Simulation summary

compound  space group  theory  result
TmCrB4  #55  r²SCAN  cell volume V (24 atoms) 229.2 Å³; volume per atom 9.550 Å³
NpOAt  #129  r²SCAN+rVV10  cell volume V 156.8 Å³; number of atoms in the cell 6
tetragonal PbTiO3  P4mm  PBE  cell volume V (Z = 1) 70.28 Å³; volume per atom 14.06 Å³
SnPbGeSi  #25  PET-OMAD-S (machine-learned potential)  cell volume V 115.7 Å³; number of atoms in the cell 4
YB2  #63  PBEsol  cell volume V (12 atoms) 162.3 Å³
MgCdSn2O6  Pmn21  MACE-MPA-0 (machine-learned potential)  cell volume V 238.6 Å³; number of atoms in the cell 20
LuWF6  #225  r²SCAN+SOC  cell volume V 581.5 Å³; number of atoms in the cell 32
B2Al2P3As  Amm2  PBEsol  cell volume V 260.2 Å³; number of atoms in the cell 16; volume per atom 16.26 Å³
C8H17N3O4S2  #4  r²SCAN+rVV10  cell volume V 610.6 Å³; number of formula units Z 2
ZnTi2GeS6  #6  r²SCAN+rVV10  cell volume V (Z = 8) 1574 Å³
Ag2HgGeSe3S  #1  r²SCANh  cell volume V 202.5 Å³; number of atoms in the cell 8; volume per atom 25.31 Å³
TiTaCr2C2  #99  SevenNet-0 (machine-learned potential)  cell volume V (Z = 1) 65.74 Å³
La5Ag2Sn  #140  r²SCAN  cell volume V 1004 Å³; number of formula units Z 4
Mg2Sc2Co  I4/mmm  HSE06  cell volume V (10 atoms) 206.6 Å³
BaNd2Mo4O16  C2/c  r²SCAN  cell volume V 1337 Å³; number of formula units Z 4
NbIrGe  #111  r²SCAN+D3(BJ)  cell volume V (Z = 4) 216.9 Å³